Calculated properties

[HSE06, on the structure from r2SCAN+U] double perovskite Sr₂NiWO₆ (I4/m): high-frequency dielectric constant ε∞ = 4.35
[DFT (r2SCAN)] Sr6CdZr(BO3)6 (R-3): high-frequency dielectric constant ε∞ = 3.14, ionic permittivity = 9.00, refractive index (RI) = 1.77, double refraction = 0.042, optical reflectivity at photon energies below Eg = 0.078, electronic polarisability = 40.2 Å³ per formula unit
[hybrid DFT (HSE06)] β-Ga₂O₃ (C2/m): high-frequency dielectric constant ε∞ = 3.59, refractive index (RI) = 1.89, double refraction = 0.036, optical reflectivity at photon energies below Eg = 0.095, electronic polarisability = 5.81 Å³ per formula unit; vs expt.: electronic permittivity = 3.57 (β), refractive index = 1.89 (β)
[r2SCAN and r2SCAN+rVV10] LaAgP₂Se₆ (P3̄1c) (remark: has imaginary modes): high-frequency dielectric constant ε∞ = 6.51, refractive index (RI) = 2.55, double refraction = 0.449, optical reflectivity at photon energies below Eg = 0.191, electronic polarisability = 41.9 Å³ per formula unit, max. polar LO freq. = 451 1/cm